Calculated properties

With r2SCAN meta-GGA, we obtain for Al2 In2 Sr1 (No. 139) a volume per atom of 25 Å³ per atom. Calculations on Ag2 Cu1 S4 Si1 (No. 82) with SevenNet-l3i5 (machine-learned potential) yield a lowest ω$_{opt}$(Γ) (< 0 if imaginary) of 25.94 1/cm. Calculations on a Se-site vacancy ($\mathrm{V_{Se}}$) in Ge1 K2 Se3 (No. 2) (on the 2i (0.37, 0.81, 0.92) site) with HSE06 hybrid DFT (remark: further charges may be stable) yield a (2+/+) defect level above the top of the valence band of 0.32 eV, a (2+/+) defect level below the bottom of the conduction band of 2.34 eV, a (+/0) defect level above the top of the valence band of 0.72 eV and a donor ionization energy (+/0) of 1.94 eV. With r2SCAN+rVV10, we obtain for Zr2AsS2 (R-3m) a density of states at the Fermi level of 0.42 per eV per atom. With r2SCAN+rVV10, we obtain for Mn1 Rb1 S3 U1 (No. 63) a modulus of the manganese nuclear quadrupole coupling e²Qq/h of 40.2 MHz and a position of the highest-frequency peak in the manganese NQR spectrum of 12.0 MHz. With r2SCAN+rVV10, we obtain for RbFeNbTe3 (P21/m) an avg. Bader vol. (Rb) of 28.5 Å³, an avg. Bader vol. (Fe) of 14.3 Å³, an avg. Bader vol. (Nb) of 15.6 Å³ and an avg. Bader vol. (Te) of 38.5 Å³. Calculations on Ni1 O10 Ta2 Te2 (No. 2) with r2SCAN+U yield a m$_{e}$* at 9° from [01−1] of 0.62 m₀, a m$_{e}$* at 5° from [011] of 2.6 m₀ and an electron effective mass at 11° from the normal to the bc plane of 5.8 m₀. Calculations on AlIn3AsSb3 (Pmm2) with HSE06 hybrid DFT yield a lowest ω$_{opt}$(Γ) (< 0 if imaginary) of 40.71 1/cm. With r2SCAN meta-GGA, we obtain for La1 Mg3 Rh1 (No. 11) a ρλ along the worst axis of 31.4 ×10⁻¹⁶ Ω m². Calculations on Mg3 Se5 Te1 Zn3 (No. 156) with DFT (PBEsol) yield a formation energy from the elements of -0.9 eV atom⁻¹. With r2SCAN+rVV10 and r2SCAN, we obtain for Mg1 S4 Sb2 (No. 12) an electron Fröhlich coupling constant of 1.22, a polaron binding energy E$_{pol}$ (electron) of 40 meV, an electron-polaron mass m$_{pol}$ of 0.46 m₀, a hole–LO-phonon Fröhlich coupling α$_{h}$ of 1.93, a hole polaron stabilization energy of 65 meV and a polaron mass for holes of 1.4 m₀. With r2SCAN meta-GGA, we obtain for Cu1 Mg3 Pd2 Y3 (No. 189) a spectral width of the indefinite-permittivity range of 0.00 eV and an interband ε$_{2}$ averaged over 800–2500 nm of 43. With r2SCAN+U, we obtain for B2 Cr1 In1 O6 (No. 148) a u$_{rms}$,∥c(O, 298 K) of 0.081 Å and an rms displacement of O perpendicular to c at 298 K of 0.065 Å. With r2SCAN+rVV10 with HSE06 band edges, we obtain for a N atom occupying an O lattice site ($\mathrm{N_{O}}$) in SrSn$_{2}$Cl$_{6}$·5H$_{2}$O (No. 15) (Wyckoff position 8f (0.18, 0.07, 0.32), chemical potentials set by the host's decomposition products) a formation energy ΔE$_{f}$ with the Fermi level at the center of the bandgap of 1.57 eV. With r2SCAN+U+rVV10, we obtain for NiSnCl6 (P-31c) a computed minimum direct band gap of 3.34 eV and a computed SOC-corrected band gap of 3.33 eV. With r2SCAN meta-GGA, we obtain for In1 Mg2 Sc1 (No. 38) a ρλ along the worst axis of 22.2 ×10⁻¹⁶ Ω m².